Calculated properties

DFT-r2SCAN predicts that the (100) face of bismuth cobalt sulfide BiCoS (No. 198) has an Ead (intact H2, r2SCAN) of -0.48 eV.
DFT-r2SCAN gives the (100) face of rocksalt DyS an Ead (intact H2, r2SCAN) of -0.13 eV.